DFT results

r2SCAN run on orthorhombic Mg2InPN4 in Pmn2_1, no. 31 finished: mean atomic volume = 12 A^3/atom
r2SCAN+rVV10 run on Ba5La3Te8 in R-3m finished: wavelength of the reflectance dip = 740 nm, dip reflectance = 7 %
r2SCAN+rVV10 run on NaPb2BiSe4 in P2/m finished: E above hull = 31 meV atom⁻¹, cohesive energy = 3.32 eV atom⁻¹, ρ = 7.30 g/cm3, formation enthalpy with spin-orbit coupling = -0.651 eV atom⁻¹
TM run on cubic Sn4As3P in Pm-3m, no. 221 finished: ΔHf = -0.1 eV atom⁻¹
DD-RSH-CAM with spin-orbit coupling run on monoclinic Bi3SbS6 in P2_1/m, no. 11 finished: theoretical energy by which the lowest direct gap exceeds the band gap with the DD-RSH-CAM functional = 0.09 eV
r2SCAN+rVV10 run on C16H13BrN2O3 in Cc finished: n(C 2p) per atom summed over filled states = 2.7, occupied C 2p band centre relative to the VBM = -4.96 eV, n(H 1s) per atom summed over filled states = 0.6, occupied H 1s band centre relative to the VBM = -6.32 eV, n(O 2p) per atom summed over filled states = 4.6, occupied O 2p band centre relative to the VBM = -4.33 eV
r2SCAN+rVV10 run on rhombohedral La2GeI2 in R-3m, no. 166 finished: occupied Ge 4p band centre relative to the VBM = -0.53 eV, n(I 5p) per atom summed over filled states = 5.3, occupied I 5p band centre relative to the VBM = -3.06 eV
r2SCAN run on Hf3PdZn2 in P4mm finished: absorption cross section per unit volume of a small sphere in water from 400 to 700 nm = 12 μm²/μm³, absorption cross section per unit volume of a small sphere in water from 700 to 1350 nm = 4.5 μm²/μm³
r2SCAN run on hexagonal gallium iron oxide (FeGaO3) in P6_3/mmc, no. 194, parallel magnetic moments finished: mean atomic volume = 10 A^3/atom
HSE06 run on monoclinic TiGa2F8 in C2/m, no. 12 finished: theoretical band gap Eg = 3.4 eV
r2SCAN+U run on monoclinic Sr2CrNbO6 in C2/m, no. 12 finished: ρ = 5.63 g/cm3
HISS run on Ti5In2Sn in I4/mmm, (100) surface, 6.2 Å film (remark: doubtful: it includes the strain energy of another functional's geometry) finished: surface energy = 1.7 J/m^2